DFT results

Compound, Symmetry, Functional, Result
CsCd2BO3Cl2, R32, r²SCAN, "unit cell volume (hexagonal axes, 27 atoms) 729.3 Å³; volume per atom 27.01 Å³"
HfSi₂C₃, P3m1, HSE, unit cell volume 145.2 Å³; number of atoms in the cell 12
K3Ag3Bi2, R-3m, SevenNet-0 (machine-learned potential), "unit cell volume (hexagonal axes, 24 atoms) 805.2 Å³"
scheelite-type YAsO₄, -, r²SCAN, unit cell volume 279.8 Å³; number of formula units Z 4